{"compound": "MgTa7O12", "space_group": "R3", "system": "start: r²SCAN", "method": "G₀W₀@r2SCAN", "Z(EF) from r2SCAN-based G0W0": 0.62, "G0W0/r2SCAN relative band narrowing at EF [%]": -10, "occupied quasiparticle bandwidth from one-shot GW on r2SCAN [eV]": 1.37}